## monoclinic InNbO4 (space group C2/c, monoclinic)
SevenNet-0+D3(BJ) (machine-learned potential) results
volume of the unit cell (Z = 4): 289.3 Å³
volume per atom: 12.05 Å³

## Cu3InC (space group Pm-3m)
PBEsol results
volume of the unit cell: 63.01 Å³
number of formula units Z: 1

## HgCd3S2Te2 (space group P3m1)
Stillinger-Weber (force field) results
unit cell volume: 466.3 Å³
number of formula units Z: 2

## triclinic HgZn4Te3S2 (space group P1, triclinic)
r2SCAN results
volume of the conventional unit cell: 257.4 Å³
number of formula units Z: 1

## Sc6Co3IrSn2 (space group I4mm)
PBEsol results
unit-cell volume (24 atoms): 418.0 Å³

## tetragonal Cs2LiGaBr6 (space group P4/mmm, tetragonal)
SevenNet-l3i5 (machine-learned potential) results
unit cell volume (Z = 1): 339.4 Å³

## trigonal TaCo2As2 (space group P-3m1, trigonal)
optB86b-vdW results
cell volume (5 atoms): 74.16 Å³

## monoclinic BaAlBO4 (space group Cm, monoclinic)
r2SCAN results
unit cell volume (Z = 2): 189.7 Å³

## triclinic BaSr2MgTe4 (space group P-1, triclinic)
PBEsol results
volume of the unit cell: 560.2 Å³
number of atoms in the cell: 16

## RuNiCu3 (space group I4mm)
MACE-MPA-0 (machine-learned potential) results
cell volume V: 121.8 Å³
number of formula units Z: 2

## cubic ScN
PBE results
cell volume (Z = 4): 91.59 Å³

## CaC2-type BaO2
LDA results
cell volume (Z = 2): 93.94 Å³